DFT results

Formula, Space group, System, Method, Result
Na5GeP3, "P21/c, no. 14", -, r²SCAN, gravimetric heat capacity at constant volume (298 K) 0.746 J/(g K)
Ti3S4Se2, "P3m1, no. 156", "substitutional arsenic on the selenium site (site 2 of 2), 1 in 8", HISS, density of states within about 0.4 eV of the Fermi energy 0.093 states/eV per atom
BaIn2Te2Se2, "Cccm, no. 66", -, r2SCAN+SOC, spin splitting of the valence band 0.00 meV; VB spin-splitting coefficient α 0.00 eV Å; spin-orbit-induced spin splitting in the conduction band 0.00 meV; conduction-band spin-splitting coefficient α 0.00 eV Å
ScTi2Ga2, "P4/mbm, no. 127", -, r²SCAN, shortest Ga–Ga distance 2.57 Å; shortest Ti–Ga bond length 2.66 Å; shortest Sc–Ga bond length 2.86 Å
C2H7NS, "Cc, no. 9", -, r2SCAN+rVV10, electron effective mass 1.50 m0
SrZrN2, R-3m, -, r²SCAN, slope of the CB edge energy vs. temperature at T = 300 K in a fixed cell 0.39 meV/K; conduction band edge shift due to zero-point motion in a fixed cell -15 meV; conduction band edge shift at 300 K (fixed lattice) 79 meV
cinnabar-type HgSe, -, -, r²SCAN, largest normal-mode wavenumber at the simulation cell's Brillouin-zone center 227.2 cm^-1
Cd3In2Se6, "R3, no. 146", -, r2SCAN+rVV10, calculated band-gap energy 1.20 eV
SrRh4In2Ge4, "I-42m, no. 121", -, r²SCAN, electric field gradient (EFG) V_zz at strontium nuclei 0.76 ×10²¹ V/m²; (V_xx − V_yy)/V_zz at the Sr site 0.00; abs(C_Q) for Sr 5.62 MHz; highest Sr NQR frequency 0.937 MHz; electric field gradient (EFG) V_zz at rhodium nuclei -6.98 ×10²¹ V/m²; (V_xx − V_yy)/V_zz at the Rh site 0.16
WMo3Te6Se2, "P-6m2, no. 187", -, r2SCAN+rVV10, average volume per atom 24.3 Å^3/atom
V2NiPt2Pd, Pmm2, -, OFR2, density of states within about 0.4 eV of the Fermi energy 0.776 states/eV per atom; ΔH_mix relative to V2Pt3Pd (Pmm2) and V2Ni3Pd (Pmm2) -17.08 meV/atom
Bi2ZnTiO6, "I4mm, no. 107", -, r2SCAN shifted to the HSE06 gap, refractive index extrapolated to infinite wavelength 2.33; high-frequency dielectric constant 5.44; index of refraction n for 589 nm light 2.43; long-wavelength birefringence 0.118; birefringence at 589 nm 0.146; Abbe number V_d 19